DFT results

At the TM level, VAlC2 (P3m1) shows a cell volume of 43.08 Å³ and a number of formula units Z of 1.

According to r2SCAN, Bi8NiIn3Nb4O28 (P1) has a cell volume of 627.0 Å³, a number of formula units Z of 1 and a volume per atom of 14.25 Å³.

At the HSE03 level, Ti4GaPb (P-6m2) shows a cell volume of 104.7 Å³ and a number of atoms in the cell of 6.

At the PBEsol level, SrZn2AlGe (I4mm) shows a cell volume of 198.4 Å³, a number of atoms in the cell of 10 and a volume per atom of 19.84 Å³.